formula	space group	method	remark	bulk over shear modulus	longitudinal sound speed [km/s]	transverse sound speed [km/s]	mean sound speed [km/s]	Debye temperature [K]	minimum lattice thermal conductivity [W/(m K)]
Zr5Ge2Te	I4/mcm, No. 140	r2SCAN	metallic, and in good metals electrons carry most of the heat	1.60	5.64	3.29	3.65	397	0.91
SrMg2Pt3	P6/mmm, No. 191	r2SCAN	metallic, and in good metals electrons carry most of the heat	2.07	4.08	2.21	2.47	274	0.66
Mg2Ir2Si3	C2/m, No. 12	r2SCAN	metallic, and in good metals electrons carry most of the heat	1.91	5.56	3.08	3.43	410	1.0
V6Ga2Al	P-1, No. 2	r2SCAN	metallic, and in good metals electrons carry most of the heat	2.23	6.52	3.45	3.86	480	1.3
V2Ir3Pt	Cmmm, No. 65	r2SCAN	metallic, and in good metals electrons carry most of the heat	1.81	5.53	3.12	3.47	429	1.1
scheelite-type LiBiF4	-	r2SCAN	-	2.95	4.28	2.07	2.32	294	0.85
Y4SbAsTe2	P2/m	r2SCAN+rVV10	metallic, and in good metals electrons carry most of the heat	1.65	4.59	2.66	2.95	289	0.60
Hf2Te3	R-3	r2SCAN+rVV10	metallic, and in good metals electrons carry most of the heat	1.54	3.60	2.13	2.36	232	0.48
Y6Pt2Al	Immm, No. 71	r2SCAN	metallic, and in good metals electrons carry most of the heat	2.28	3.98	2.09	2.34	234	0.51
Y5In3Al	P6_3/mcm, No. 193	r2SCAN	metallic, and in good metals electrons carry most of the heat	1.67	4.37	2.52	2.80	277	0.58
Y6Al2CO	Fm-3m, No. 225	r2SCAN	metallic, and in good metals electrons carry most of the heat	1.31	6.13	3.77	4.16	441	0.97
GeSe2F5	C2/m, No. 12	r2SCAN+rVV10	metallic, and in good metals electrons carry most of the heat	2.02	3.60	1.96	2.19	259	0.66